DFT results

r²SCAN+D3(BJ) gives orthorhombic HAlS2 (space group Pmn2_1, no. 31) a volume of the unit cell of 128.0 Å³ and a number of formula units Z of 2.

PBEsol gives tetragonal Y2BiS2 (space group I4/mmm, no. 139) a volume of the unit cell of 266.9 Å³ and a number of atoms in the cell of 10.

PBEsol gives orthorhombic Ba2Ru2AsPF2 (space group Imma, no. 74) a volume of the unit cell of 629.0 Å³, a number of formula units Z of 4 and a volume per atom of 19.66 Å³.

r²SCAN predicts that Nd2PdGe3 (space group Pmm2) has a volume of the unit cell of 132.9 Å³ and a number of formula units Z of 1.

r²SCAN gives HfZrCN (space group Pmn21) a volume of the unit cell (Z = 2) of 103.1 Å³ and a volume per atom of 12.89 Å³.

r²SCAN predicts that monoclinic Sc4Te3Se (space group C2/m, no. 12) has a volume of the unit cell of 779.3 Å³ and a number of formula units Z of 4.

PBE predicts that cubic PbTaO3 (space group Pm-3m, no. 221) has a volume of the unit cell (Z = 1) of 68.11 Å³.

rev-vdW-DF2 predicts that orthorhombic SnSiO4 (space group Cmmm, no. 65) has a volume of the unit cell of 122.2 Å³, a number of formula units Z of 2 and a volume per atom of 10.18 Å³.

LDA gives triclinic Pb4S3Te (space group P1, no. 1) a volume of the unit cell of 217.0 Å³ and a number of formula units Z of 1.

r²SCAN gives monoclinic potassium nitrite (space group P2_1/c, no. 14) a volume of the unit cell (Z = 4) of 281.3 Å³.

r²SCAN+D3(BJ) gives Ba2Sb (space group Fm-3m) a volume of the unit cell of 551.0 Å³, a number of atoms in the cell of 12 and a volume per atom of 45.92 Å³.

MACE-MPA-0 (machine-learned potential) gives orthorhombic CsCuClI (space group Cmcm, no. 63) a volume of the unit cell of 565.6 Å³, a number of atoms in the cell of 16 and a volume per atom of 35.35 Å³.

SCAN gives rutile titanium dioxide a volume of the unit cell (6 atoms) of 62.04 Å³.

HSE06 gives rhombohedral BaCd(SO4)2 (space group R-3m, no. 166) a volume of the unit cell (hexagonal axes) of 470.9 Å³, a number of formula units Z of 3 and a volume per atom of 13.08 Å³.

SevenNet-0 (machine-learned potential) gives Ba2HfNbO6 (space group P4/mmm) a volume of the unit cell of 146.4 Å³, a number of formula units Z of 1 and a volume per atom of 14.64 Å³.

PET-OMat-S (machine-learned potential) gives rhombohedral Ba2CoSi (space group R3m, no. 160) a volume of the unit cell (hexagonal axes) of 404.3 Å³ and a number of formula units Z of 3.

PBEsol gives orthorhombic TaRuSi (space group Cmcm, no. 63) a volume of the unit cell (12 atoms) of 174.9 Å³ and a volume per atom of 14.58 Å³.

r²SCAN predicts that rhombohedral Ti3MoC4 (space group R-3m, no. 166) has a volume of the unit cell (hexagonal axes) of 484.8 Å³ and a number of formula units Z of 6.

PBEsol predicts that monoclinic KRbI2O6 (space group Pm, no. 6) has a volume of the unit cell of 175.4 Å³ and a number of formula units Z of 1.

r²SCAN+U predicts that orthorhombic SnV2WO8 (space group Cmmm, no. 65) has a volume of the unit cell of 265.7 Å³, a number of atoms in the cell of 24 and a volume per atom of 11.07 Å³.

PET-OMat-S (machine-learned potential) gives tetragonal LaCoC2 (space group P4_1, no. 76) a volume of the unit cell (16 atoms) of 217.7 Å³ and a volume per atom of 13.61 Å³.

PBEsol gives Cs2HfBr6 (space group P-3m1) a volume of the unit cell of 310.8 Å³, a number of formula units Z of 1 and a volume per atom of 34.53 Å³.

r²SCAN predicts that tetragonal MgCdZn2Se4 (space group I-42m, no. 121) has a volume of the unit cell (16 atoms) of 400.6 Å³ and a volume per atom of 25.04 Å³.

PBEsol predicts that L11 PtCu (space group R-3m) has a volume of the unit cell (hexagonal axes, Z = 3) of 80.44 Å³.

r²SCAN+D3(BJ) gives AuGaSeTe (space group R3m) a volume of the unit cell (hexagonal axes, 12 atoms) of 303.9 Å³ and a volume per atom of 25.32 Å³.

PBE0 gives cristobalite-type BPO4 (space group I-4) a volume of the unit cell of 128.4 Å³ and a number of formula units Z of 2.

PBE+D3(BJ) gives zinc-blende aluminum arsenide a volume of the unit cell of 182.6 Å³ and a number of atoms in the cell of 8.

MS2 gives Mg2AgRh (space group Fm-3m) a volume of the unit cell (Z = 4) of 256.8 Å³ and a volume per atom of 16.05 Å³.

r²SCAN+U+rVV10 predicts that orthorhombic K2NiI2Br2 (space group Fmmm, no. 69) has a volume of the unit cell of 999.9 Å³ and a number of formula units Z of 4.

MACE-MPA-0+D3(BJ) (machine-learned potential) gives ZnTeO4 (space group F-43m) a volume of the unit cell of 665.6 Å³ and a number of formula units Z of 4.

r²SCAN gives CuGaTe2 (space group I4/mcm) a volume of the unit cell of 397.0 Å³ and a number of atoms in the cell of 16.

HSE06 gives SrAu2GaSn (space group Imm2) a volume of the unit cell (Z = 2) of 233.0 Å³.